DFT results

Ba3In2O6 [I4/mmm] / DFT-r2SCAN / bulk modulus (0 K): 97 GPa / bulk modulus (300 K): 94 GPa / heat capacity at constant pressure (T = 300 K): 245 J/(mol K) / gravimetric heat capacity (T = 300 K): 0.333 J/(g K)